Simulation summary

* AuGeHfSi (space group P4/nmm): MACE-MPA-0 (machine-learned potential) unit cell volume (Z = 2) 139.4 Å³, volume per atom 17.42 Å³
* Al2C (space group P6_3/mmc): SevenNet-0 (machine-learned potential) unit-cell volume (6 atoms) 77.76 Å³, volume per atom 12.96 Å³
* TiTaCu2 (space group Pmmm): DFT (LDA) volume of the conventional unit cell 54.43 Å³, number of atoms in the cell 4, volume per atom 13.61 Å³
* Cr2Ag2SbS6 (space group C2/m): SevenNet-l3i5 (machine-learned potential) volume of the conventional unit cell (Z = 2) 505.2 Å³